| Crystal | Space group | Theory | Result |
|---|---|---|---|
| Ho₃FeO₆ | R-3, no. 148 | r²SCAN | unit cell volume (hexagonal axes) 802.2 Å³; number of atoms in the cell 60 |
| CaMgSi2Ge | Pm | PBEsol | volume of the unit cell 228.3 Å³; number of formula units Z 2; volume per atom 22.83 Å³ |
| NaPrSnSe₃ | Imm2, no. 44 | r2SCAN+rVV10 | conventional cell volume (Z = 2) 328.1 Å³; volume per atom 27.34 Å³ |
| Mo3S3Se2Te | Cm | LDA | volume of the unit cell 345.7 Å³; number of formula units Z 2 |
| SrCdSn | P6₃mc, no. 186 | r²SCAN | volume of the conventional unit cell (6 atoms) 175.5 Å³ |
| AcPt₃B | P4mm, no. 99 | PBE | conventional cell volume 88.75 Å³; number of formula units Z 1 |
| In8N5P3 | P3m1 | PBE | unit cell volume (16 atoms) 312.7 Å³ |
| Y₃Ni₃Cd₂N₂ | R-3m, no. 166 | r²SCAN | cell volume (hexagonal axes, 60 atoms) 1001 Å³ |